Task: estimate the PBEsol+DMFT result for BaRu2AsP [I4mm].
Answer: largest long-lived d-shell local moment in the paramagnetic state 0.059 μB, maximum instantaneous local moment of a d shell 1.449 μB and mass enhancement factor 1.110

Task: estimate the PBEsol+DMFT result for Fe₅Si [P3̄m1, #164] (-0.5% biaxial strain in the (0001) plane).
Answer: largest long-lived d-shell local moment in the paramagnetic state 2.199 μB and maximum instantaneous local moment of a d shell 2.524 μB

Task: estimate the PBEsol+DMFT result for neutral hydrogen in an interstitial position in VNbO₄ [Pmma, #51] (24-atom cell).
Answer: largest long-lived d-shell local moment in the paramagnetic state 1.618 μB and maximum instantaneous local moment of a d shell 2.058 μB

Task: estimate the PBEsol+DMFT result for Ti₃SbO₂ [P3̄m1, #164].
Answer: largest long-lived d-shell local moment in the paramagnetic state 0.309 μB, maximum instantaneous local moment of a d shell 1.621 μB and mass enhancement factor 1.377